First-principles data

With r2SCAN, we obtain for Cd3Se2Te (P3m1) a unit cell volume (Z = 1) of 185.6 Å³. With rMS-RPBEl, we obtain for Ba2HfNbO6 (Fm-3m) a volume of the conventional unit cell (Z = 4) of 573.2 Å³. With r2SCAN, we obtain for Mg2Pa2O7 (Fd-3m) a cell volume V of 1108 Å³ and a number of formula units Z of 8. With MACE-MPA-0 (machine-learned potential), we obtain for aluminum (R-3m) a unit-cell volume (hexagonal axes, 36 atoms) of 844.4 Å³.